WSi2N4 (P63/mmc); r2SCAN+rVV10; magnetic moment 0.00 μB per formula unit
WMn2Zn (P4/mmm); PBEsol (remark: another spin order may be lower); magnetic moment 1.76 μB per formula unit
TlRaCoF6 (F-43m); r2SCAN+U; total spin moment 0.00 μB per formula unit
VZnGa (P63/mmc); PBEsol (remark: another spin order may be lower); net magnetic moment 1.02 μB per formula unit
Os3Al4Ge2 (P4/mmm); r2SCAN; magnetic moment per formula unit 0.00 μB
Ca11Bi2O11 (Pmna); rev-vdW-DF2; magnetic moment 0.00 μB/formula unit
inverse trirutile Cr2WO6; r2SCAN+U; net magnetic moment 0.00 μB/formula unit
Zr6OsPb2 (Cmcm); r2SCAN; net moment 0.00 μB/formula unit
Fe4Cu3Pt2 (Imm2); PBEsol (remark: another spin order may be lower); total magnetic moment 11.37 μB per formula unit
Ce2S2Te (I4/mmm); PBEsol (remark: another spin order may be lower); magnetic moment per formula unit 2.0 μB
W2TeS3 (Imm2); r2SCAN+rVV10; magnetic moment 0.00 μB/formula unit
BaCuCrSe3 (P21/m); r2SCAN; total spin moment per formula unit 0.00 μB
Fe9Ga7O24 (P1); r2SCAN+U; total spin moment 0.00 μB/formula unit
MgCdSi2As4 (Pc); r2SCANh; total magnetic moment per formula unit 0.00 μ_B
FePtAl (P63/mmc); LDA; magnetic moment per formula unit 2.55 μB
ScZrTi2Ni2 (Pmc21); r2SCAN; total magnetic moment 0.00 μB per formula unit
NaAl26B54 (P6/mmm); r2SCAN; magnetic moment 0.00 μB/formula unit
Mn2HfZr2S8 (C2/m); HSE06 (remark: another spin order may be lower); total magnetic moment 9.99 μB/formula unit
HfTaMnAu9 (I4/mmm); LDA (remark: another spin order may be lower); net magnetic moment 4.56 μB per formula unit
β-Bi2O3; r2SCANh; total magnetic moment 0.00 μB per formula unit
NaH2S3 (P1); r2SCAN+rVV10; net moment 0.00 μB/formula unit
LiNbO3-type ZnSnO3 (R3c); HSEsol; net moment per formula unit 0.00 μB
ZrTaC (C2/m); r2SCAN; total magnetic moment per formula unit 0.00 μ_B
CuGa2AsSe2 (Cm); r2SCAN; total spin moment 0.00 μB per formula unit
CsCeCdSe3 (Cmcm); RPBE (remark: in its own antiferromagnetic order); total spin moment per formula unit 0.00 μB
Cr2IrSe5 (P-1); r2SCAN+rVV10; total magnetic moment 0.00 μB per formula unit
KNaCoF4 (Fmm2); PBE+U; net magnetic moment 0.00 μB/formula unit
Fe3Sb (P63/mmc); r2SCAN; net magnetic moment 8.14 μB/formula unit
MnUO4 (Imma); PBE; magnetic moment 5.00 μB/formula unit
Ca4Mn4O11 (P21); r2SCAN+U; total magnetic moment 0.00 μB per formula unit
Ac4Mg3Cd5Al8 (P-4m2); r2SCAN; total magnetic moment 0.00 μB per formula unit
MoCo2Au2 (P-3m1); OFR2 (remark: another spin order may be lower); total magnetic moment per formula unit 2.64 μ_B